Computed values

With r²SCAN, we obtain for orthorhombic Cu5P in Cmmm, #65 a modulus of elasticity in shear of 50.8 GPa, an elastic modulus (E) of 137 GPa, a Poisson ratio (ν) of 0.35, a density of 8.29 g/cm^3, a bulk modulus B of 155 GPa and an elastic anisotropy index Aᵁ of 0.34.

Calculations on orthorhombic Sc2Ni3Pt3 in Pmmm, #47 with r²SCAN yield a modulus of elasticity in shear of 92.2 GPa, an elastic modulus (E) of 238 GPa, a Poisson ratio (ν) of 0.29, a density of 12.4 g/cm^3, a bulk modulus B of 186 GPa and an elastic anisotropy index Aᵁ of 0.30.

Calculations on cubic Co5Se8 in F-43m, #216 with r²SCAN yield a modulus of elasticity in shear of 32.2 GPa, an elastic modulus (E) of 83.6 GPa, a Poisson ratio (ν) of 0.30, a density of 6.37 g/cm^3, a bulk modulus B of 69.7 GPa and an elastic anisotropy index Aᵁ of 0.02.

Calculations on monoclinic V3O5F3 in Cc, #9 with r²SCAN+U yield a modulus of elasticity in shear of 36.0 GPa, an elastic modulus (E) of 89.2 GPa, a Poisson ratio (ν) of 0.24, a density of 3.85 g/cm^3, a bulk modulus B of 55.1 GPa and an elastic anisotropy index Aᵁ of 1.3.

With r²SCAN, we obtain for Pt2CuZn in I4/mmm a modulus of elasticity in shear of 65.1 GPa, an elastic modulus (E) of 177 GPa, a Poisson ratio (ν) of 0.36, a density of 15.6 g/cm^3, a bulk modulus B of 203 GPa and an elastic anisotropy index Aᵁ of 1.6.

With r²SCAN, we obtain for tetragonal Mn2RhPt9 in P4/mmm, #123 a modulus of elasticity in shear of 90.2 GPa, an elastic modulus (E) of 240 GPa, a Poisson ratio (ν) of 0.33, a density of 18.2 g/cm^3, a bulk modulus B of 237 GPa and an elastic anisotropy index Aᵁ of 0.28.

Calculations on Zr5MoZn4 in P4/mmm with r²SCAN yield a modulus of elasticity in shear of 46 GPa and an elastic modulus (E) of 121 GPa.

With r²SCAN, we obtain for tetragonal TiMo5Al2 in P-4m2, #115 a modulus of elasticity in shear of 114 GPa, an elastic modulus (E) of 290 GPa, a Poisson ratio (ν) of 0.27, a density of 7.91 g/cm^3, a bulk modulus B of 215 GPa and an elastic anisotropy index Aᵁ of 0.22.

Calculations on monoclinic La4Ga2Sn5 in P2/m, #10 with r²SCAN yield a modulus of elasticity in shear of 40.9 GPa, an elastic modulus (E) of 100 GPa, a Poisson ratio (ν) of 0.23, a density of 6.81 g/cm^3, a bulk modulus B of 60.9 GPa and an elastic anisotropy index Aᵁ of 0.16.

With r²SCAN, we obtain for orthorhombic Y2Ni2Sn in Immm, #71 a modulus of elasticity in shear of 33.8 GPa, an elastic modulus (E) of 90.9 GPa, a Poisson ratio (ν) of 0.34, a density of 6.93 g/cm^3, a bulk modulus B of 95.1 GPa and an elastic anisotropy index Aᵁ of 0.71.

Calculations on monoclinic Ca6MgAg5 in P2/m, #10 with r²SCAN yield a modulus of elasticity in shear of 12.6 GPa, an elastic modulus (E) of 33.9 GPa, a Poisson ratio (ν) of 0.35, a density of 4.29 g/cm^3, a bulk modulus B of 36.5 GPa and an elastic anisotropy index Aᵁ of 0.08.

Calculations on tetragonal GdBi2O4I in P4/mmm, #123 with r²SCAN yield a modulus of elasticity in shear of 39.8 GPa, an elastic modulus (E) of 101 GPa, a Poisson ratio (ν) of 0.26, a density of 8.46 g/cm^3, a bulk modulus B of 64.6 GPa and an elastic anisotropy index Aᵁ of 1.2.